r2SCAN gives rhombohedral YUS2 (space group R-3m) a maximum local magnetic moment of 2.43 μ_B, a spontaneous magnetization of 0.40 T, an abs(P(E_F)) of 24 % and a magnetic energy difference ΔE = E_other − E_FM (lowest-energy other order) of 7 meV per magnetic atom.
DD-RSH-CAM predicts that an Ag monovacancy in tetragonal AgZn2AlSe4 (space group I-42m) (remark: further charges may be stable) has a (+/−) defect level above the top of the valence band of 0.49 eV and a (+/−) defect level below the bottom of the conduction band of 2.35 eV.
r2SCAN predicts that monoclinic La2Pd6AuB (space group C2/m) has an average volume of lanthanum atoms by Bader partitioning of 21.9 Å3, an average volume of palladium atoms by Bader partitioning of 19.5 Å3, an average volume of gold atoms by Bader partitioning of 23.2 Å3 and an average volume of boron atoms by Bader partitioning of 6.0 Å3.
r2SCAN gives cubic YScPdCu (space group F-43m) a small-sphere absorption in water over the 400–700 nm range of 32 μm²/μm³ and a small-sphere absorption in water over the 700–1350 nm range of 8.3 μm²/μm³.
Boltzmann equation in r²SCAN, with Ca's mass set to 87.6 predicts that trigonal BaCa2O3 (space group P-3m1) (temperature: 300, mass of: Ca, mass: 87.6) has a wave-like tunneling fraction of the lattice thermal conductivity at 300 K from the Boltzmann transport equation in r2SCAN with the mass of one element altered of 6.96 %, a four-phonon contribution to the total scattering rate of heat-carrying phonons at 300 K with one element's mass modified (BTE, r2SCAN) of 9.3 %, a Λ_50 at 300 K (phonon BTE, r2SCAN, mass of one element changed) of 17.4 nm, a lattice thermal conductivity along the a axis at 300 K from the Boltzmann transport equation in r2SCAN with the atomic mass of one element changed of 3.85 W/(m K), a b-direction κ_ph at 300 K from the Peierls–Boltzmann equation at the r²SCAN level, with one element assigned a different atomic mass of 3.85 W/(m K) and a κ_ph ∥ c (300 K, phonon BTE, DFT-r2SCAN, modified mass for one element) of 4.30 W/(m K).
r²SCAN+rVV10 predicts that the trigonal CsIn2Sb2(10-12) surface (space group P-3m1) (remark: perhaps lowered by a distortion) has a specific surface energy of 0.4 J m-2.
PBEsol predicts that YAuGe (space group P63mc) has a N(E) within ~0.2 eV of E_F of 0.252 states/eV per atom.
r²SCAN+rVV10 predicts that PbGe3Se4 (space group Pm-3m) has a formation enthalpy of -0.2 eV atom⁻¹.
r2SCAN predicts that orthorhombic ordered In0.375Ga0.625Sb0.625As0.375 (space group Pmm2) has a density of 5.509 g/cm^3, a mean nearest-neighbour (NN) spacing of 2.623 Å, an a-axis length of 4.324 Å, a b lattice parameter of 4.335 Å, a lattice constant c of 24.55 Å and an average nearest-neighbor distance at the 4-coordinate Sb site of 2.692 Å.
r²SCAN+U predicts that monoclinic LiCr3O8 (space group C2/m) has a Weiss temperature θ_W of 6.4 K.
r²SCAN + SOC gives triclinic Pd(AsF6)2 (space group P-1) (remark: The undoped crystal's own electrons and holes change the coefficient by 10 μV/K or more up to 10¹⁹ per cm³ at 600 K and up to 10²⁰ at 900 K, and the second set's often at heavier doping and lower temperature too. Those values, of which some even have their sign reversed, hang on the gap, and on giving electrons and holes the same relaxation time. r2SCAN usually makes a gap too narrow. HSE06 gives these bands a gap of 2.97 eV; The holes are so heavy that they may hop rather than move in bands, which the calculation assumes) an intrinsic conductivity per unit relaxation time (σ/τ) along the best-conducting principal axis at T = 600 K of 0.0031 ×10¹⁸ per Ω m s, an intrinsic conductivity per unit relaxation time (σ/τ) along the best-conducting principal axis at T = 900 K of 0.079 ×10¹⁸ per Ω m s, a σ/τ (no doping, second principal direction, T = 600 K) of 0.00026 ×10¹⁸ per Ω m s, a σ/τ (no doping, second principal direction, T = 900 K) of 0.0052 ×10¹⁸ per Ω m s, an undoped conductivity-to-relaxation-time ratio in the third most conductive principal direction at 600 K of 4.3e-05 ×10¹⁸ per Ω m s and an undoped conductivity-to-relaxation-time ratio in the third most conductive principal direction at 900 K of 0.00079 ×10¹⁸ per Ω m s.
r²SCAN+U+rVV10 gives chalcanthite (CuSO4·5H2O) a ΔE_hull of 0.0 meV per atom and a density of 2.39 g/cm^3. Experiment gives it a density of 2.284 g/cm³ (triclinic, single crystal).
r2SCAN predicts that monoclinic Ag2ZnSiO4 (space group Pc) (remark: signs depend on the cell's orientation) has a piezoelectric coefficient e31 of -0.02 C m⁻², a piezoelectric coefficient e32 of 0.05 C m⁻², a piezoelectric coefficient e33 of -0.04 C m⁻² and a piezoelectric coefficient e35 of -0.42 C m⁻².
r²SCAN+rVV10 predicts that P63/mmc MoS2(0001) on C2/c SnNb2O6(100) has a work of separation per unit area of 0.220 J m-2, a minimum interfacial distance of 3.40 Å and an interface dipole of 0.186 eV.
r²SCAN+rVV10 gives monoclinic Sc2Zr3O9 (space group C2/m) a total magnetic moment per atom of 0.0 μ_B/atom.
r2SCAN gives trigonal BaGaTeO6 (space group P-31c) a rigidity modulus of 31.2 GPa, a modulus of elasticity of 84.0 GPa, a Poisson's ratio ν of 0.34, a density of 5.29 g/cm^3, a bulk modulus −V(∂P/∂V) of 84.6 GPa and an elastic anisotropy (universal index) of 1.5.
r²SCAN + SOC gives negative charge carriers (e⁻) in tetragonal PbSnTe2 (space group P4/mmm) (remark: The undoped crystal's own electrons and holes change the coefficient by 10 μV/K or more up to 10¹⁹ per cm³ at 300 K, up to 10¹⁹ at 600 K and up to 10²⁰ at 900 K, and the second set's often at heavier doping and lower temperature too. Those values, of which some even have their sign reversed, hang on the gap, and on giving electrons and holes the same relaxation time. r2SCAN usually makes a gap too narrow. HSE06 gives these bands a gap of 0.04 eV) a maximum S²σ/τ at 600 K for abs(S) ≥ 100 μV/K of 9.3 ×10¹⁰ W/(m K² s).
r2SCAN gives monoclinic Na2SrCdF6 (space group P21/c) an electron band mass of 0.58 m_0.
r2SCAN gives monoclinic TlCoPuS3 (space group P21/m) a computed minimum direct band gap of 0.12 eV and a computed E_gap with SO coupling of 0.09 eV.
r²SCAN shifted to the HSE06 gap gives SrAlSnH (space group P3m1) a computed onset energy in excess of the band gap E_g of 0.67 eV, an E_onset (direct absorption, α = 10/μm) of 2.15 eV, a direct contribution to the absorption coefficient at 589 nm of 8.5 per μm and an ideal solar cell efficiency for a 0.5 μm thick absorber with direct absorption only of 14.6 %.
r²SCAN+rVV10 gives monoclinic Tl3YU2Se6 (space group C2/m) a mean Bader effective charge Q_B of Tl of 0.56 e, a mean Bader effective charge Q_B of Y of 1.92 e, a mean Bader effective charge Q_B of U of 1.82 e and a mean Bader effective charge Q_B of Se of -1.21 e.
r2SCAN predicts that Gd on AlSb(110) has an interfacial energy γ of -1.96 J m-2.
r2SCAN predicts that monoclinic Na2AlSi3ON5 (space group Pc) has a mean atomic volume of 11 Å³ per atom.
r²SCAN + SOC gives beta-HfNI (remark: The undoped crystal's own electrons and holes change the coefficient by 10 μV/K or more up to 10¹⁸ per cm³ at 900 K, and the second set's often at heavier doping and lower temperature too. Those values hang on the gap, and on giving electrons and holes the same relaxation time. r2SCAN usually makes a gap too narrow. HSE06 gives these bands a gap of 1.32 eV) an intrinsic Seebeck coefficient at 600 K with DOS scattering of 543 μV/K and an intrinsic Seebeck coefficient at 900 K with DOS scattering of 319 μV/K.